DFT results

Formula	Space group	Case	measured	Method	Remark	Result
LiTlS	P4/nmm	Li vacancy	-	HSE06	-	ε(0/-1) − E_v 0.00 eV; E_c − ε(0/-1) 1.51 eV
ordered BeTe₀.₆Se₀.₄	No. 119	Te interstitial	-	r2SCAN with HSE06 band edges	further charges may be stable	ε(+2/0) − E_v 0.22 eV; E_c − ε(+2/0) 2.44 eV
hexagonal Li₃P	-	C substituting for P	-	r2SCAN with HSE06 band edges	-	ε(+1/0) − E_v 0.34 eV; E_c − ε(+1/0) 0.96 eV; ε(0/-1) − E_v 0.99 eV; E_c − ε(0/-1) 0.31 eV
Sb2S6O21	P-1	Mg on Sb's site, site 2i at 0.24 0.08 0.74	-	HSE06	further charges may be stable	ε(0/-1) − E_v 0.83 eV; E_c − ε(0/-1) 5.15 eV
Ag1 P1 S4 Zn1	No. 33	F substituting for S, site 4a: 0.17 0.95 0.85	-	HSE06	-	ε(+1/-1) − E_v 2.02 eV; E_c − ε(+1/-1) 1.37 eV
chalcopyrite CuAlSe₂	No. 122	H interstitial	-	HSE06	-	ε(+1/-1) − E_v 0.92 eV; E_c − ε(+1/-1) 1.36 eV
baddeleyite (ZrO₂)	-	Si substituting for Zr	-	r2SCAN with HSE06 band edges	further charges may be stable	ε(+4/+3) − E_v 0.62 eV; E_c − ε(+4/+3) 4.59 eV; ε(+3/+2) − E_v 0.63 eV; E_c − ε(+3/+2) 4.58 eV; ε(+2/0) − E_v 1.08 eV; E_c − ε(+2/0) 4.12 eV
O1 Se3 Te1	No. 1	Se monovacancy, site 1a: 0.12 0.56 0.36	-	r2SCAN+rVV10 with HSE06 band edges	further charges may be stable; From another starting structure this defect rearranged the whole cell, so a lower form exists, its energies are upper limits, and its levels may be wrong	ε(+2/0) − E_v 0.23 eV; E_c − ε(+2/0) 1.61 eV; ε(0/-2) − E_v 0.98 eV; E_c − ε(0/-2) 0.86 eV
wurtzite ZnO	P63mc	Ag on Zn's site	ZnO (P63mc): defect level above the valence band = 0.2 eV (for Ag, acceptor, photoluminescence)	PBE0	-	ε(+1/0) − E_v 0.62 eV; ε(0/-1) − E_v 1.50 eV
La4 N2 Se3	No. 15	La monovacancy, crystallographic site 8f, atomic coordinates (0.16, 0.42, 0.57)	-	r2SCAN+rVV10 with HSE06 band edges	-	ε(+3/+2) − E_v 0.94 eV; E_c − ε(+3/+2) 1.45 eV
Ca2Bi2Se5	P-3m1	Bi on Se's site, site 2d at 1/3 2/3 0.41	-	HSE06	-	ε(+3/-1) − E_v 0.59 eV; E_c − ε(+3/-1) 0.85 eV
ordered Cd₀.₇₅Zn₀.₂₅S	No. 215	S monovacancy	-	r2SCAN with HSE06 band edges	-	ε(+2/0) − E_v 1.20 eV; E_c − ε(+2/0) 1.13 eV
β-Si₃N₄	No. 176	B substituting for N, Wyckoff 2c, x = 1/3, y = 2/3, z = 0.25	-	HSE06	-	ε(-1/-2) − E_v 4.83 eV; E_c − ε(-1/-2) 0.94 eV
Ga1 N3 Sr3	No. 176	Mg substituting for Ga	-	HSE06	-	ε(+3/0) − E_v 0.45 eV; E_c − ε(+3/0) 0.98 eV; ε(0/-1) − E_v 0.56 eV; E_c − ε(0/-1) 0.86 eV
Al1 N1	-	Zn substituting for Al paired with Si substituting for Al	-	PBE0	-	ε(+1/0) − E_v 0.79 eV
hexagonal BN	-	N monovacancy	-	HSE06	-	ε(+1/0) − E_v 3.31 eV; E_c − ε(+1/0) 2.21 eV; ε(0/-1) − E_v 4.30 eV; E_c − ε(0/-1) 1.22 eV
Al1 Ba1 Nb1 O5	No. 15	N substituting for O, crystallographic site 4e, x/a = 0, y/b = 0.06, z/c = 0.25	-	HSE06	-	ε(+3/+2) − E_v 1.57 eV; E_c − ε(+3/+2) 2.91 eV
1T-ZrS2	P-3m1	F on S's site	-	r2SCAN+rVV10 with HSE06 band edges	further charges may be stable	ε(+1/0) − E_v 1.66 eV; E_c − ε(+1/0) 0.02 eV
olivine-type Ca₂SiSe₄	-	F substituting for Se, Wyckoff 4c, x = 0.41, y = 0.25, z = 0.25	-	r2SCAN+rVV10 with HSE06 band edges	further charges may be stable	ε(+1/-1) − E_v 2.01 eV; E_c − ε(+1/-1) 1.45 eV
Ba1 Pt2 S3	No. 92	S interstitial	-	DD-RSH-CAM	-	ε(+1/0) − E_v 0.23 eV; E_c − ε(+1/0) 2.26 eV
HfGeO4	I41/a	Cl on O's site	-	r2SCAN with HSE06 band edges	-	ε(+1/-1) − E_v 4.75 eV; E_c − ε(+1/-1) 1.46 eV
Ac1 Bi3 S6	No. 11	S monovacancy, crystallographic site 2e, x/a = 0.1, y/b = 0.25, z/c = 0.93	-	DD-RSH-CAM	further charges may be stable	ε(+2/0) − E_v 1.23 eV; E_c − ε(+2/0) 0.87 eV
InAl7N8	Cm	N vacancy, site 4b at 0.03 0.27 0.19	-	r2SCAN with HSE06 band edges	further charges may be stable	ε(+3/+2) − E_v 0.19 eV; E_c − ε(+3/+2) 4.34 eV; ε(+2/+1) − E_v 0.52 eV; E_c − ε(+2/+1) 4.01 eV; ε(+1/0) − E_v 3.78 eV; E_c − ε(+1/0) 0.75 eV
As1 Be1 P1 Si1	No. 24	Be monovacancy	-	r2SCAN with HSE06 band edges	further charges may be stable	ε(+2/0) − E_v 0.20 eV; E_c − ε(+2/0) 1.32 eV; ε(0/-1) − E_v 0.34 eV; E_c − ε(0/-1) 1.19 eV; ε(-1/-2) − E_v 0.75 eV; E_c − ε(-1/-2) 0.78 eV
Be1 K1 O4 P1	No. 33	Ga substituting for Be	-	HSE06	-	ε(+1/-1) − E_v 4.83 eV; E_c − ε(+1/-1) 2.38 eV
F3 O1 V1	No. 14	F interstitial	-	HSE06	-	ε(+1/0) − E_v 2.52 eV; E_c − ε(+1/0) 2.87 eV; ε(0/-1) − E_v 3.00 eV; E_c − ε(0/-1) 2.40 eV
Mg2 N3 V1	No. 36	C substituting for N, site 4a: 0 0.36 0.13	-	r2SCAN with HSE06 band edges	-	ε(0/-1) − E_v 1.34 eV; E_c − ε(0/-1) 1.71 eV
ordered ZnSe₀.₂₅S₀.₇₅	No. 160	S monovacancy, site 3a: 0 0 0.56	-	r2SCAN with HSE06 band edges	further charges may be stable	ε(+2/0) − E_v 1.21 eV; E_c − ε(+2/0) 1.51 eV; ε(0/-2) − E_v 2.33 eV; E_c − ε(0/-2) 0.38 eV
O3 W1	No. 60	W monovacancy	-	HSE06	-	ε(+2/+1) − E_v 0.94 eV; E_c − ε(+2/+1) 1.94 eV; ε(-1/-2) − E_v 1.90 eV; E_c − ε(-1/-2) 0.98 eV; ε(-2/-6) − E_v 2.35 eV; E_c − ε(-2/-6) 0.53 eV
Si	-	vacancy paired with B on a lattice site	-	HSE06	-	ε(+1/0) − E_v 0.24 eV; E_c − ε(+1/0) 0.91 eV; ε(0/-1) − E_v 0.75 eV; E_c − ε(0/-1) 0.40 eV
wolframite-type GaTaO4	P2/c	Ti on Ta's site	-	HSE06	further charges may be stable	ε(+3/+1) − E_v 0.89 eV; E_c − ε(+3/+1) 4.30 eV; ε(+1/-1) − E_v 1.07 eV; E_c − ε(+1/-1) 4.11 eV; ε(-1/-2) − E_v 4.74 eV; E_c − ε(-1/-2) 0.45 eV
Ag2 Se3 Sn1	No. 44	Ag interstitial	-	r2SCAN+rVV10 with HSE06 band edges	-	ε(+1/0) − E_v 0.05 eV; E_c − ε(+1/0) 0.06 eV